Calculations on NiV(BO3)2 in P-1 with r2SCAN+U yield an elastic stiffness C45 of 5.9 GPa, an elastic stiffness C46 of -11.4 GPa and an elastic stiffness C56 of -17.7 GPa.

Calculations on Ti3CSbN in P-3m1 with r2SCAN meta-GGA yield an elastic stiffness C11 of 277 GPa, an elastic stiffness C12 of 140 GPa, an elastic stiffness C13 of 118 GPa, an elastic stiffness C33 of 273 GPa, an elastic stiffness C44 of 95.1 GPa and an elastic stiffness C14 of 0.4 GPa.

With r2SCAN+U, we obtain for BiMgCrO5 in P21/c an elastic stiffness C44 of 15.9 GPa, an elastic stiffness C55 of 57.6 GPa, an elastic stiffness C66 of 21.2 GPa, an elastic stiffness C15 of -4.7 GPa, an elastic stiffness C25 of -9.2 GPa and an elastic stiffness C35 of -14.1 GPa.

With r2SCAN meta-GGA, we obtain for KBPO4F in Cc an elastic stiffness C44 of 21.6 GPa, an elastic stiffness C55 of 21.4 GPa, an elastic stiffness C66 of 45.1 GPa, an elastic stiffness C15 of 1.8 GPa, an elastic stiffness C25 of -0.3 GPa and an elastic stiffness C35 of 1.2 GPa.

Calculations on Sr3GeS4 in Pmm2 with r2SCAN+rVV10 yield an elastic stiffness C11 of 95.1 GPa, an elastic stiffness C12 of 14.3 GPa, an elastic stiffness C13 of 46.0 GPa, an elastic stiffness C22 of 113 GPa, an elastic stiffness C23 of 18.6 GPa and an elastic stiffness C33 of 92.0 GPa.

Calculations on ZrTiS6 in Pm with r2SCAN+rVV10 yield an elastic stiffness C11 of 110 GPa, an elastic stiffness C12 of 22.8 GPa, an elastic stiffness C13 of 11.3 GPa, an elastic stiffness C22 of 165 GPa, an elastic stiffness C23 of 17.7 GPa and an elastic stiffness C33 of 54.4 GPa.

Calculations on Sc2Hf3Co2 in C2/m with r2SCAN meta-GGA yield an elastic stiffness C46 of 0.0 GPa.

With r2SCAN+rVV10, we obtain for TiF4 in P21/c an elastic stiffness C44 of 33.2 GPa, an elastic stiffness C55 of 18.8 GPa, an elastic stiffness C66 of 19.9 GPa, an elastic stiffness C15 of -7.9 GPa, an elastic stiffness C25 of 0.7 GPa and an elastic stiffness C35 of -8.5 GPa.

With r2SCAN+U, we obtain for Sr6FeTi3O14 in P4mm an elastic stiffness C11 of 278 GPa, an elastic stiffness C12 of 81.2 GPa, an elastic stiffness C13 of 91.9 GPa, an elastic stiffness C33 of 264 GPa, an elastic stiffness C44 of 81.5 GPa and an elastic stiffness C66 of 99.6 GPa.

Calculations on La3AuTe2 in C2/m with r2SCAN+rVV10 yield an elastic stiffness C44 of 30.5 GPa, an elastic stiffness C55 of 31.3 GPa, an elastic stiffness C66 of 17.4 GPa, an elastic stiffness C15 of -11.3 GPa, an elastic stiffness C25 of 10.2 GPa and an elastic stiffness C35 of -1.8 GPa.

With r2SCAN meta-GGA, we obtain for DyMn12 in I-4m2 an elastic stiffness C11 of 176 GPa, an elastic stiffness C12 of -1.7 GPa, an elastic stiffness C13 of 31.0 GPa, an elastic stiffness C33 of 133 GPa, an elastic stiffness C44 of 66.1 GPa and an elastic stiffness C66 of 42.7 GPa.

With r2SCAN meta-GGA, we obtain for LaZn2GaGe in Imm2 an elastic stiffness C11 of 133 GPa, an elastic stiffness C12 of 46.4 GPa, an elastic stiffness C13 of 54.4 GPa, an elastic stiffness C22 of 118 GPa, an elastic stiffness C23 of 62.3 GPa and an elastic stiffness C33 of 132 GPa.

With r2SCAN meta-GGA, we obtain for BaFe2In9 in P6/mmm an elastic stiffness C11 of 84.9 GPa, an elastic stiffness C12 of 43.8 GPa, an elastic stiffness C13 of 26.0 GPa, an elastic stiffness C33 of 76.2 GPa and an elastic stiffness C44 of 33.3 GPa.

Calculations on Ag2AlSbSe4 in P1 with r2SCAN+rVV10 yield an elastic stiffness C11 of 37.6 GPa, an elastic stiffness C12 of 40.1 GPa, an elastic stiffness C13 of 35.0 GPa, an elastic stiffness C22 of 65.7 GPa, an elastic stiffness C23 of 42.0 GPa and an elastic stiffness C33 of 65.7 GPa.

With r2SCAN meta-GGA, we obtain for Zr5Mn4Ni in P4/mmm an elastic stiffness C11 of 161 GPa, an elastic stiffness C12 of 45.8 GPa, an elastic stiffness C13 of 74.0 GPa, an elastic stiffness C33 of 118 GPa, an elastic stiffness C44 of 61.7 GPa and an elastic stiffness C66 of 42.4 GPa.

With r2SCAN meta-GGA, we obtain for YMnCoGe2 in I-4m2 an elastic stiffness C11 of 178 GPa, an elastic stiffness C12 of 48.9 GPa, an elastic stiffness C13 of 64.8 GPa, an elastic stiffness C33 of 195 GPa, an elastic stiffness C44 of 79.2 GPa and an elastic stiffness C66 of 73.5 GPa.

Calculations on BaLa2Ti3O10 in Cmcm with r2SCAN meta-GGA yield an elastic stiffness C44 of 78.7 GPa, an elastic stiffness C55 of 96.8 GPa and an elastic stiffness C66 of 50.5 GPa.

With r2SCAN meta-GGA, we obtain for Hf2PtZn in Amm2 an elastic stiffness C11 of 245 GPa, an elastic stiffness C12 of 139 GPa, an elastic stiffness C13 of 109 GPa, an elastic stiffness C22 of 176 GPa, an elastic stiffness C23 of 105 GPa and an elastic stiffness C33 of 284 GPa.

Calculations on 3R-Ta2CS2 in R-3m with r2SCAN+rVV10 yield an elastic stiffness C11 of 303 GPa, an elastic stiffness C12 of 66.3 GPa, an elastic stiffness C13 of 22.2 GPa, an elastic stiffness C33 of 63.0 GPa, an elastic stiffness C44 of 16.0 GPa and an elastic stiffness C14 of -5.7 GPa.

Calculations on NiGa2 in I4/mmm with r2SCAN meta-GGA yield an elastic stiffness C11 of 209 GPa, an elastic stiffness C12 of 62.5 GPa, an elastic stiffness C13 of 89.6 GPa, an elastic stiffness C33 of 212 GPa, an elastic stiffness C44 of 75.0 GPa and an elastic stiffness C66 of 44.1 GPa.

Calculations on Tl2MnSnTe4 in I-42m with r2SCAN+rVV10 and PBEsol+U yield an elastic stiffness C11 of 40.9 GPa, an elastic stiffness C12 of 17.9 GPa, an elastic stiffness C13 of 17.4 GPa, an elastic stiffness C33 of 58.1 GPa, an elastic stiffness C44 of 15.8 GPa and an elastic stiffness C66 of 14.0 GPa.

Calculations on C8H10F3N3O3 in P-1 with r2SCAN+rVV10 yield an elastic stiffness C44 of 8.1 GPa, an elastic stiffness C55 of 4.9 GPa, an elastic stiffness C66 of 9.5 GPa, an elastic stiffness C14 of 0.1 GPa, an elastic stiffness C15 of -1.8 GPa and an elastic stiffness C16 of 4.4 GPa.